Computed values

Formula, Space group, Functional, Remark, Result
Ni2ZrSn, Fm-3m, DFT-PBE, -, volume of the unit cell 251.8 Å³; number of atoms in the cell 16; volume per atom 15.74 Å³
triclinic CaGe2O5, -, DFT-r2SCAN, -, volume of the unit cell (16 atoms) 182.7 Å³
AuNiP, #129, DFT-PBEsol, -, volume of the unit cell 83.74 Å³; number of formula units Z 2
VCoSi, #216, DFT-PBE, -, volume of the unit cell 158.9 Å³; number of formula units Z 4
ZnS, #194, DFT (LDA), -, volume of the unit cell 61.84 Å³; number of atoms in the cell 4
GaBNP, #156, DFT-PBEsol, -, volume of the unit cell 46.81 Å³; number of atoms in the cell 4
Ti2AuAl, #139, DFT (LDA), -, volume of the unit cell 123.1 Å³; number of formula units Z 2; volume per atom 15.39 Å³
SnGeSi2O8, #6, DFT (LDA), -, volume of the unit cell (12 atoms) 107.7 Å³
rutile TiO2, #136, MACE-MPA-0 (machine-learned potential), -, volume of the unit cell 64.08 Å³; number of formula units Z 2
BaAu2In, #166, DFT-r2SCAN, -, "volume of the unit cell (hexagonal axes, Z = 3) 333.7 Å³; volume per atom 27.81 Å³"
SiClF3, #4, r2SCAN+rVV10, -, volume of the unit cell 171.8 Å³; number of formula units Z 2; volume per atom 17.18 Å³
Ho4Sb3, I-43d, DFT-r2SCAN, -, volume of the unit cell (Z = 4) 757.1 Å³; volume per atom 27.04 Å³
Mn3Al, #225, DFT-PBE, "not the ground state; doubtful: the run may have ended in a false, metastable or unconverged electronic or spin state", volume of the unit cell (16 atoms) 186.3 Å³
Cs16Lu5Al11O32, #1, DFT-HSE06, -, volume of the unit cell (Z = 1) 1325 Å³
ScGe3N5, #176, DFT-r2SCAN, -, volume of the unit cell 716.0 Å³; number of atoms in the cell 54; volume per atom 13.26 Å³
Au4BiSb, F-43m, DFT-r2SCAN, -, volume of the unit cell 509.0 Å³; number of atoms in the cell 24